MgF$_2$ (magnesium fluoride) [I4$_1$/amd], vacancy-mediated magnesium self-diffusion, ion charge: 2, path: the easiest by r2SCAN on a learned potential's paths -> E$_{mig}$ 0.76 eV
Cd$_2$HgO$_3$ [R$\bar{3}$m], cadmium hopping between interstitial positions, ion charge: 2, path: the easiest by HSE06 on a learned potential's paths -> E$_{mig}$ 0.38 eV
Sb$_4$Te$_3$ [R$\bar{3}$m], antimony hopping between interstitial positions, path: the easiest by r2SCAN+rVV10 on a learned potential's paths -> E$_{mig}$ 0.50 eV
anatase titanium dioxide [I4$_1$/amd], gold hopping between interstitial positions, q=+1 by HSE06 -> migration energy (E$_m$) for three-dimensional transport 1.07 eV
ZnSe (zinc selenide), gold hopping between interstitial positions, q=+1 by r²SCAN (remark: this method missed its lab check) -> migration energy barrier for 3D percolation 0.36 eV
GeO2, F migration by the interstitial mechanism, rutile, charge -1 by CCSD(T) embedded in RPA+ (remark: this method missed its lab check) -> energy barrier to migration along [0 0 1] 0.08 eV
ZnTe (zinc telluride), phosphorus hopping between interstitial positions, q=+1 by r²SCAN -> migration energy (E$_m$) for three-dimensional transport 0.79 eV
GaP (gallium phosphide), boron hopping between interstitial positions, q=+1 by r²SCAN -> migration energy barrier for 3D percolation 0.86 eV